Computed values

According to r2SCAN+rVV10, monoclinic TiTaSe4 (space group C2/m, no. 12) (fixed HfTaSe4 cell) has a mean nearest-neighbor separation of 2.592 Å and an average nearest-neighbor distance at the 6-coordinate Ti site of 2.590 Å.
At the r2SCAN level, Cd3HgS2Te2 (space group P3m1) (+2% uniaxial strain along [0001], other dimensions held) shows a mean nearest-neighbor separation of 2.647 Å, a distance from cadmium to the closest atom in its first coordination shell of 2.565 Å and a first-shell Cd bond distance (max.) of 2.880 Å.
According to r2SCAN, Sc2IrCu (space group Fm-3m) (+2.4% biaxial strain in the (110) plane, other dimensions held) has a mean nearest-neighbor separation of 2.811 Å, a distance from scandium to the closest atom in its first coordination shell of 2.810 Å and a first-shell Sc bond distance (max.) of 2.860 Å.
At the PBEsol level, a tetragonal NiIn3(100) slab (space group P42/mnm, no. 136) (film 6.8 angstroms in thickness) shows a mean nearest-neighbor separation of 2.594 Å, a z_max − z_min of the slab's atomic positions of 5.237 Å and a shortest interatomic contact of 2.406 Å.
According to r2SCAN, cubic UNi5 (space group F-43m, no. 216) (+4.5% biaxial (111) strain at constant perpendicular cell length) has a mean nearest-neighbor separation of 2.533 Å, a distance from uranium to the closest atom in its first coordination shell of 2.825 Å and a first-shell U bond distance (max.) of 3.024 Å.
According to PBEsol, Fe7Rh3PdNi3 (space group P4mm) (on the lattice of Fe7Co3PdNi3) has a mean nearest-neighbor separation of 2.462 Å and an average nearest-neighbor distance at the 12-coordinate Rh site of 2.544 Å.
According to r2SCAN, the (100) surface of Zr6PtPd (space group I4/mmm) (7.0 Å film) has a mean nearest-neighbor separation of 2.858 Å, a z_max − z_min of the slab's atomic positions of 4.759 Å and a shortest interatomic contact of 2.746 Å.
According to r2SCAN+rVV10, a nanosheet of rhombohedral GeSb2Se4 (space group R3m, no. 160) (1 monolayer) has a mean nearest-neighbor separation of 2.763 Å, a vertical height h between the lowest and highest atoms of 10.50 Å and an a-axis lattice constant of 3.964 Å.
According to HSE06, the (010) surface of YbBr2 (space group Pbca) (13.5 Å film) has a mean nearest-neighbor separation of 2.845 Å, a z_max − z_min of the slab's atomic positions of 14.37 Å and a shortest interatomic contact of 2.773 Å.
At the r2SCAN level, tetragonal VNb2Mn3 (space group I4/mmm, no. 139) (fixed TaNb2Mn3 cell) shows a mean nearest-neighbor separation of 2.626 Å and an average nearest-neighbor distance at the 8-coordinate V site of 2.626 Å.
According to r2SCAN, an orthorhombic Y2GaTe(001) slab (space group Cmcm, no. 63) (film 6.2 angstroms in thickness) has a mean nearest-neighbor separation of 2.914 Å, a z_max − z_min of the slab's atomic positions of 4.514 Å and a shortest interatomic contact of 2.664 Å.
According to r2SCAN, a tetragonal WMo(100) slab (space group P4/nmm, no. 129) (film 8.9 angstroms in thickness) has a mean nearest-neighbor separation of 2.660 Å, a z_max − z_min of the slab's atomic positions of 6.594 Å and a shortest interatomic contact of 2.650 Å.
According to PBEsol, a (100)-oriented slab of Mn2Pt5Zn (≈8-Å-thick layer, film plane {110} in the underlying cubic frame, outermost Mn exchanged for V) has a mean nearest-neighbor separation of 2.543 Å, a vertical height h between the lowest and highest atoms of 7.229 Å and a distance from a substituted site to the nearest host atom in the film of 2.453 Å.
At the PBEsol level, an orthorhombic Y3Ni(001) slab (space group Pnma, no. 62) (film 9.4 angstroms in thickness) shows a mean nearest-neighbor separation of 2.622 Å, a z_max − z_min of the slab's atomic positions of 7.259 Å and a shortest interatomic contact of 2.528 Å.
According to r2SCAN, orthorhombic Cs3Na6SbAs2O12 (space group I222, no. 23) ([010]–[001] shear strain: +4.5%) has a mean nearest-neighbor separation of 2.056 Å, a distance from arsenic to the closest atom in its first coordination shell of 1.709 Å and a first-shell As bond distance (max.) of 1.714 Å.
At the r2SCAN level, cubic Laves phase NbCo2 (ε = +3% along [111], all other strain components zero) shows a mean nearest-neighbor separation of 2.505 Å, a distance from niobium to the closest atom in its first coordination shell of 2.773 Å and a first-shell Nb bond distance (max.) of 2.941 Å.
At the HSE06 level, trigonal AuAgCl6 (space group P312, no. 149) (+2.25% biaxial (0001) strain at constant perpendicular cell length) shows a mean nearest-neighbor separation of 2.394 Å, a distance from chlorine to the closest atom in its first coordination shell of 2.339 Å and a first-shell Cl bond distance (max.) of 2.777 Å.
At the HSE06 level, tetragonal KNaCdSnS4 (space group I-4, no. 82) ([100]–[001] shear strain: +2.25%) shows a mean nearest-neighbor separation of 2.561 Å, a distance from sodium to the closest atom in its first coordination shell of 2.795 Å and a first-shell Na bond distance (max.) of 2.808 Å.
According to r2SCAN, hexagonal CoB (space group P63/mmc, no. 194) (fixed IrB cell) has a mean nearest-neighbor separation of 2.118 Å and an average nearest-neighbor distance at the 6-coordinate Co site of 2.240 Å.
According to PBEsol, orthorhombic Zr3Co3Zn2Hg (space group Amm2, no. 38) (-4.5% biaxial (001) strain at constant perpendicular cell length) has a mean nearest-neighbor separation of 2.471 Å, a distance from zirconium to the closest atom in its first coordination shell of 2.545 Å and a first-shell Zr bond distance (max.) of 3.025 Å.
At the HSE06 level, the (11-20) surface of ZnHfN2 (space group R-3m) (6.6 Å film) shows a mean nearest-neighbor separation of 1.869 Å, a z_max − z_min of the slab's atomic positions of 5.282 Å and a shortest interatomic contact of 1.806 Å.
According to HSE06, Y2ScGaN4 (space group Pmm2) (on the lattice of Y2ScInN4) has a mean nearest-neighbor separation of 2.293 Å and an average nearest-neighbor distance at the 6-coordinate Ga site of 2.313 Å.
According to r2SCAN, the (110) surface of MgHfPtZn (space group F-43m) (4.5 Å film) has a mean nearest-neighbor separation of 2.660 Å, a z_max − z_min of the slab's atomic positions of 2.698 Å and a shortest interatomic contact of 2.598 Å.
According to PBEsol, Cu2CrGaO4 (space group P-3m1) (spins up-up-down) has a mean nearest-neighbor separation of 1.873 Å.